{"formula": "tetragonal Sc2Ni9Ga", "sg": "P4/mmm, No. 123", "xc": "LDA", "remark": "doubtful", "unit cell volume [Å³]": 136.3, "number of formula units Z": 1}
{"formula": "Ti5MnIr6", "sg": "Immm", "xc": "r2SCAN", "unit cell volume (Z = 2) [Å³]": 354.0, "volume per atom [Å³]": 14.75}
{"formula": "rhombohedral silver bismuth ditelluride", "sg": "R-3m, No. 166", "xc": "PET-OMAD-S (machine-learned potential)", "unit cell volume (hexagonal axes, Z = 3) [Å³]": 337.8, "volume per atom [Å³]": 28.15}
{"formula": "orthorhombic CoIrGe2", "sg": "Pmn2_1, No. 31", "xc": "r2SCAN", "unit cell volume [Å³]": 115.6, "number of atoms in the cell": 8}